{"formula": "MoSSe", "sg": "P3m1", "xc": "rVV10", "cell volume [Å³]": 238.6, "number of formula units Z": 4}
{"formula": "ordered CdSe₀.₂₅Te₀.₂₅S₀.₅", "sg": "Amm2, orthorhombic", "xc": "PBEsol", "volume of the unit cell [Å³]": 441.7, "number of atoms in the cell": 16}
{"formula": "Mn5Ga2Pb", "sg": "I-4m2", "xc": "r2SCAN", "remark": "not the ground state", "cell volume V [Å³]": 261.8, "number of atoms in the cell": 16}
{"formula": "AgHF₂", "sg": "P6₃/mmc, hexagonal", "xc": "SevenNet-0 (machine-learned potential)", "unit cell volume (Z = 2) [Å³]": 115.8, "volume per atom [Å³]": 14.48}